{"compound": "Mg2ZrPt", "space_group": "F-43m", "method": "DFT-r2SCAN", "SOC-corrected cohesive energy [eV per atom]": 4.15}
{"compound": "RbMnOsO6", "space_group": "No. 149", "method": "DFT-r2SCAN", "SOC-corrected cohesive energy [eV per atom]": 4.74}
{"compound": "IrS2", "space_group": "No. 2", "method": "r2SCAN+rVV10", "SOC-corrected cohesive energy [eV per atom]": 4.74, "experiment": "IrS2 (Pnma): cohesive energy 4.77 eV per atom"}
{"compound": "LaMg2TaN4", "space_group": "No. 31", "method": "DFT-r2SCAN", "SOC-corrected cohesive energy [eV per atom]": 5.60}